{"compound": "trigonal MgCdMnF₆", "space_group": "P-31c", "method": "r²SCAN+U", "distance to the convex hull [meV/atom]": 53, "theoretical density [g/cm³]": 4.46}
{"compound": "Ti3MoCo3Al", "space_group": "P-6m2", "method": "LAK", "remark": "doubtful: it includes the strain energy of another functional's geometry", "E_f [eV/atom]": 0.21}
{"compound": "NbB(001) [Cmcm] deposited on GaPO₄(0001) [P3₁21]", "method": "r²SCAN+rVV10", "minimum interfacial distance [Å]": 2.02}
{"compound": "tetragonal FeRhIr", "space_group": "I4mm", "method": "r2SCAN", "mean Fe Bader volume [Å^3]": 9.8, "mean Rh Bader volume [Å^3]": 14.5, "mean Ir Bader volume [Å^3]": 15.9}
{"compound": "Si", "space_group": "Fd-3m", "system": "Ga migration by the interstitial mechanism, diamond-cubic, charge +1", "method": "HSE06", "migration barrier for 3D percolation [eV]": 1.38}
{"compound": "monoclinic BaZn₂(AsO₄)₂", "space_group": "P2₁/c", "method": "r2SCAN", "nearest-neighbour bond length d(As–O) [Å]": 1.68, "nearest-neighbour bond length d(Zn–O) [Å]": 1.92, "nearest-neighbour bond length d(Ba–O) [Å]": 2.72}
{"compound": "amorphous Al-Hf-O (cation ratio Al:Hf = 95:5)", "method": "r²SCAN+rVV10", "remark": "a learned potential made the glass", "high-frequency relative permittivity (ε_∞)": 2.92, "ε_static": 8.99}
{"compound": "tetragonal RbHf₂N₃", "space_group": "I4/mmm", "method": "HSE06", "computed bandgap [eV]": 2.39}